Computed values

r2SCAN run on Na2O2 (space group P-62m) (remark: signs depend on the cell's orientation) finished: electronic contribution to the electro-optic coefficient r11 = 0.26 pm/V
r2SCAN run on orthorhombic Na3LiP2O7 (space group C222_1, #20) (remark: signs depend on the cell's orientation) finished: electronic contribution to the electro-optic coefficient r52 = 0.08 pm/V, electronic contribution to the electro-optic coefficient r41 = 0.08 pm/V, electronic contribution to the electro-optic coefficient r63 = 0.08 pm/V
r²SCAN and r²SCAN+rVV10 run on tetragonal Ag4ZrSe4 (space group I-42m, #121) (remark: signs depend on the cell's orientation) finished: electronic contribution to the electro-optic coefficient r41 = -2.31 pm/V, electronic contribution to the electro-optic coefficient r63 = -2.24 pm/V
r2SCAN run on monoclinic GaAl2(PO4)3 (space group C2, #5) (remark: signs depend on the cell's orientation) finished: electronic contribution to the electro-optic coefficient r12 = -0.37 pm/V, electronic contribution to the electro-optic coefficient r41 = -0.16 pm/V, electronic contribution to the electro-optic coefficient r61 = -0.38 pm/V, electronic contribution to the electro-optic coefficient r63 = -0.16 pm/V, electronic contribution to the electro-optic coefficient r52 = -0.15 pm/V, electronic contribution to the electro-optic coefficient r22 = 0.33 pm/V
r2SCAN run on triclinic BaCa3Si10O6N12 (space group P1, #1) (remark: signs depend on the cell's orientation) finished: electronic contribution to the electro-optic coefficient r31 = 0.36 pm/V, electronic contribution to the electro-optic coefficient r53 = 0.34 pm/V, electronic contribution to the electro-optic coefficient r52 = 0.19 pm/V, electronic contribution to the electro-optic coefficient r51 = -0.15 pm/V, electronic contribution to the electro-optic coefficient r33 = -0.23 pm/V, electronic contribution to the electro-optic coefficient r63 = 0.18 pm/V
r²SCAN and r²SCAN+rVV10 run on orthorhombic InAlS3 (space group Cmc2_1, #36) (remark: signs depend on the cell's orientation) finished: electronic contribution to the electro-optic coefficient r23 = -0.85 pm/V, electronic contribution to the electro-optic coefficient r13 = -0.40 pm/V, electronic contribution to the electro-optic coefficient r42 = -0.70 pm/V, electronic contribution to the electro-optic coefficient r33 = -0.36 pm/V, electronic contribution to the electro-optic coefficient r51 = -0.40 pm/V
r²SCAN and r²SCAN+rVV10 run on hexagonal CaAgSb (space group P6_3mc, #186) (remark: signs depend on the cell's orientation) finished: electronic contribution to the electro-optic coefficient r13 = -1.39 pm/V, electronic contribution to the electro-optic coefficient r51 = -1.41 pm/V, electronic contribution to the electro-optic coefficient r33 = 2.53 pm/V
r²SCAN and r²SCAN+rVV10 run on rhombohedral CsGeCl3 (space group R3m, #160) (remark: signs depend on the cell's orientation) finished: electronic contribution to the electro-optic coefficient r51 = -1.06 pm/V, electronic contribution to the electro-optic coefficient r33 = -3.50 pm/V, electronic contribution to the electro-optic coefficient r22 = -0.29 pm/V, electronic contribution to the electro-optic coefficient r13 = -1.00 pm/V
r2SCAN run on monoclinic Sr6Sc2Al4O15 (space group C2, #5) (remark: signs depend on the cell's orientation) finished: electronic contribution to the electro-optic coefficient r22 = 0.25 pm/V, electronic contribution to the electro-optic coefficient r12 = 0.03 pm/V, electronic contribution to the electro-optic coefficient r41 = 0.06 pm/V, electronic contribution to the electro-optic coefficient r61 = 0.03 pm/V, electronic contribution to the electro-optic coefficient r52 = 0.06 pm/V, electronic contribution to the electro-optic coefficient r63 = 0.06 pm/V
r2SCAN run on hexagonal KGe3TaO9 (space group P-6c2, #188) (remark: signs depend on the cell's orientation) finished: electronic contribution to the electro-optic coefficient r22 = 0.10 pm/V
r²SCAN and r²SCAN+rVV10 run on Al2BiAs (space group I-42d) (remark: signs depend on the cell's orientation) finished: electronic contribution to the electro-optic coefficient r41 = 1.97 pm/V, electronic contribution to the electro-optic coefficient r63 = 1.99 pm/V
r²SCAN and r²SCAN+rVV10 run on plumboselite (Pb3O2(SeO3)) (remark: signs depend on the cell's orientation) finished: electronic contribution to the electro-optic coefficient r33 = -1.53 pm/V, electronic contribution to the electro-optic coefficient r23 = -0.38 pm/V, electronic contribution to the electro-optic coefficient r42 = -0.39 pm/V, electronic contribution to the electro-optic coefficient r13 = -0.53 pm/V, electronic contribution to the electro-optic coefficient r51 = -0.57 pm/V